Simulation summary

Q: What does r²SCAN+rVV10 give for I41/amd Sn(101) on P4/mmm TiAlN2(001) [rock salt (100)]?
A: The work of separation per unit area is 1.45 J m⁻², the d_min (film–substrate) is 2.88 Å and the ΔΦ (Sn relative to TiAlN2) is 2.70 eV.

Q: What does r²SCAN+rVV10 give for orthorhombic InPO4(112) with a hexagonal C(0001) overlayer (remark: this method failed a lab check: work of separation)?
A: The work of separation per unit area is 0.25 J m⁻².

Q: What does r²SCAN+rVV10 give for Fm-3m Ag(111) on Fm-3m Na2S(111) (remark: this method failed a lab check: work of separation)?
A: The work of separation per unit area is 0.474 J m⁻².

Task: estimate the r²SCAN+rVV10 result for cubic IrP3(100) with a cubic C(100) overlayer.
Answer: work of separation per unit area 3.13 J m⁻², d_min (film–substrate) 1.76 Å and interfacial dipole -0.25 eV

Task: estimate the r²SCAN+rVV10 result for P63/mmc Ta2AlC(0001) on Fm-3m Li3Sb(110), fit 3 (remark: this method failed a lab check: work of separation).
Answer: work of separation per unit area 2.30 J m⁻²

Task: estimate the r²SCAN+rVV10 result for corundum-structured In2O3(0001) covered by CuAu(101) (remark: this method failed a lab check: a work of adhesion's change between two substrates).
Answer: interface separation energy 1.16 J m⁻², W_adh (upper limit 2 × metal surface energy) 1.16 J m⁻² and contact angle 100 deg

Q: What does r²SCAN+rVV10 give for F-43m AlP(111)A on Fm-3m Mg2Ge(111)?
A: The work of separation per unit area is 1.32 J m⁻², the d_min (film–substrate) is 2.59 Å and the interfacial dipole is 1.00 eV.

Q: What does r²SCAN+rVV10 give for Cmcm Pd3S(001) on Pbam Ti9Se2(010)?
A: The work of separation per unit area is 2.80 J m⁻², the d_min (film–substrate) is 2.41 Å and the ΔΦ (Pd3S relative to Ti9Se2) is 0.587 eV.

Task: estimate the r²SCAN+rVV10 result for hexagonal BN(0001) with a cubic ScAl3(111) overlayer (remark: this method failed a lab check: work of separation).
Answer: work of separation per unit area 0.34 J m⁻²

Task: estimate the r²SCAN+rVV10 result for hexagonal Co(10-10) with a hexagonal MnSb(10-11) overlayer.
Answer: work of separation per unit area 2.85 J m⁻², d_min (film–substrate) 2.31 Å and ΔΦ (MnSb relative to Co) -1.21 eV

Task: estimate the r²SCAN+rVV10 result for TaB(111) covered by Cu3Au(111).
Answer: interface separation energy 3.40 J m⁻², W_adh (upper limit 2 × metal surface energy) 3.26 J m⁻², contact angle 0 deg and interface distance d_int 1.83 Å

Task: estimate the r²SCAN+rVV10 result for rhombohedral RbTbSe2(10-14) with a cubic CdSe(110) overlayer.
Answer: work of separation per unit area 0.542 J m⁻², d_min (film–substrate) 2.71 Å and interfacial dipole 1.29 eV

Task: estimate the r²SCAN+rVV10 result for TiAl(101) on MoB2(10−14) (rhombohedral MoB2 structure) (remark: this method failed its lab check).
Answer: interface separation energy 3.77 J m⁻², W_adh (upper limit 2 × metal surface energy) 3.77 J m⁻² and contact angle 33 deg

Task: estimate the r²SCAN+rVV10 result for Pm-3m YMg(100) on P-3m1 SiTe2(01-11).
Answer: work of separation per unit area 3.43 J m⁻², d_min (film–substrate) 2.70 Å and ΔΦ (YMg relative to SiTe2) -1.70 eV

Task: estimate the r²SCAN+rVV10 result for monoclinic Sr2B2O5(001) with a rhombohedral GeTe(11-20) overlayer.
Answer: work of separation per unit area 0.543 J m⁻², d_min (film–substrate) 2.03 Å and interfacial dipole 2.44 eV

Task: estimate the r²SCAN+rVV10 result for Sn(100) on TaN-ended Ta2N(−12−11) (ε-Fe2N structure).
Answer: interface separation energy 2.33 J m⁻², contact angle 0 deg and interface distance d_int 2.34 Å